Calculated properties

* CdAl4As4S [R3m, No. 160]: DFT-r2SCAN volume per atom 23.3 Å3/atom
* TaSi2 (tantalum disilicide) [P3_212, No. 153], neutral V_Si, in the tantalum-rich limit, using a cell of 27 atoms: DFT-PBEsol formation enthalpy 1.64 eV
* InBS3 [P-1, No. 2]: DFT-r2SCAN computed min. direct gap 2.41 eV
* VMn [Imma, No. 74]: DFT-PBEsol S-wave velocity of the polycrystalline material 3.943 km s⁻¹, Debye temperature Θ_D from the average sound velocity 581.6 K
* PbUO2(SeO3)2 [Pmc2_1, No. 26]: DFT-r2SCAN formation energy relative to the convex hull 0.0 meV atom⁻¹, cohesive energy per atom 4.78 eV/atom, ρ 5.98 g/cm³, formation energy E_f calculated with spin–orbit coupling (SOC) -1.755 eV/atom
* Ca(N3)2 (calcium diazide) [Fddd, No. 70], (001) slab, terminated by half a plane of N, with Ca beneath, from the bulk band edges: DFT-r2SCAN surface ionization potential 7.64 eV
* Cu2AlGaO4 [R-3m, No. 166]: GAM (remark: without LO-TO splitting) highest-frequency Γ mode without LO–TO splitting 722 cm⁻¹
* InAlS2 [Ima2], (010) surface, 13.5 Å film: DFT-HSE06 E_surf 0.38 J m⁻²